{"formula": "GeSi4O10", "sg": "P4/mcc, No. 124", "xc": "DFT-r2SCAN", "volume of the unit cell [Å³]": 1044, "number of formula units Z": 4}
{"formula": "zirconium oxide (ZrO2)", "sg": "R-3m, No. 166", "xc": "HSE06+D3(BJ)", "volume of the unit cell (hexagonal axes) [Å³]": 352.1, "number of atoms in the cell": 27}
{"formula": "La2OTe2", "sg": "Ibam, No. 72", "xc": "DFT-PBEsol", "volume of the unit cell [Å³]": 544.2, "number of formula units Z": 4}
{"formula": "Cd5S3SeTe", "sg": "Imm2", "xc": "PET-OMAD-S (machine-learned potential)", "volume of the unit cell [Å³]": 542.8, "number of atoms in the cell": 20}
{"formula": "bismuth indium oxide (BiInO3)", "sg": "R-3, No. 148", "xc": "DFT-PBEsol", "volume of the unit cell (hexagonal axes, 30 atoms) [Å³]": 430.7}
{"formula": "ramsayite (Na2Ti2Si2O9)", "xc": "r2SCAN+U", "volume of the unit cell (60 atoms) [Å³]": 659.4}
{"formula": "titanium tantalum nitride (Ti3TaN)", "sg": "Pm-3m, No. 221", "xc": "SevenNet-0 (machine-learned potential)", "volume of the unit cell (5 atoms) [Å³]": 72.40}
{"formula": "δ-TiH2", "sg": "Fm-3m, No. 225", "xc": "DFT-PBE", "volume of the unit cell [Å³]": 86.51, "number of formula units Z": 4, "volume per atom [Å³]": 7.209}
{"formula": "BaSr2Nb3O9", "sg": "P4/mmm", "xc": "DFT-r2SCAN", "volume of the unit cell [Å³]": 200.5, "number of formula units Z": 1}
{"formula": "CdP2H6I2", "sg": "C2/m, No. 12", "xc": "r2SCAN+rVV10", "volume of the unit cell (22 atoms) [Å³]": 425.0}
{"formula": "intermetallic NbWPd8", "sg": "P4/m, No. 83", "xc": "TM", "volume of the unit cell [Å³]": 148.7, "number of atoms in the cell": 10}
{"formula": "InGa3Sb3As", "sg": "P3m1, No. 156", "xc": "DFT (LDA)", "volume of the unit cell [Å³]": 225.4, "number of formula units Z": 1}